{"formula": "Mg3MnO4", "sg": "I4/mmm, #139", "xc": "r2SCAN+U", "spacing between the uppermost valence band and the next one of like spin [eV]": 0.25}
{"formula": "BaSr7Mn3Ti5O24", "sg": "Cm, #8", "xc": "r2SCAN+U", "spacing between the uppermost valence band and the next one of like spin [eV]": 0.00}
{"formula": "AgP3O9", "sg": "C2221", "xc": "r²SCAN", "spacing between the uppermost valence band and the next one of like spin [eV]": 0.00}
{"formula": "ScFe2Ge2", "sg": "Pbcm", "xc": "r²SCAN", "spacing between the uppermost valence band and the next one of like spin [eV]": 0.00}
{"formula": "NaHgMnCl6", "sg": "C2/c, #15", "xc": "r2SCAN+U+rVV10", "spacing between the uppermost valence band and the next one of like spin [eV]": 0.00}
{"formula": "GdCrPoO6", "sg": "P-31c, #163", "xc": "r²SCAN", "spacing between the uppermost valence band and the next one of like spin [eV]": 0.00}
{"formula": "Ba2PaOsO8", "sg": "P-1, #2", "xc": "r²SCAN", "spacing between the uppermost valence band and the next one of like spin [eV]": 0.84}
{"formula": "NaLi2CeBi2", "sg": "P-3m1, #164", "xc": "r2SCAN+rVV10", "spacing between the uppermost valence band and the next one of like spin [eV]": 0.09}
{"formula": "Cs3Ac3PuO8", "sg": "R-3m, #166", "xc": "r²SCAN", "spacing between the uppermost valence band and the next one of like spin [eV]": 0.00}
{"formula": "Li2CaCrO4", "sg": "I-42m, #121", "xc": "r2SCAN+U", "spacing between the uppermost valence band and the next one of like spin [eV]": 0.08}
{"formula": "Ba2MnTeSe2", "sg": "Pnma, #62", "xc": "r2SCAN+rVV10", "spacing between the uppermost valence band and the next one of like spin [eV]": 0.14}